Calculated properties

At the r²SCAN+U, at the ground state's structure level, Lu(SeO3)Cl in Pnma shows an estimated depth of Ce³⁺'s 5d level below the conduction band of 0.38 eV.
According to PBEsol, at the ground state's structure, Ba8Sr7Y9Al8O39N in Pm (site: Y1) has an estimated depth of Ce³⁺'s 5d level below the conduction band of 0.71 eV.
At the r²SCAN+U, at the ground state's structure level, thortveitite-type YPS shows an estimated depth of Ce³⁺'s 5d level below the conduction band of 0.69 eV.
At the r²SCAN+U, at the ground state's structure level, Cs2NaGdHF5 in P3m1 shows an estimated depth of Ce³⁺'s 5d level below the conduction band of 1.14 eV.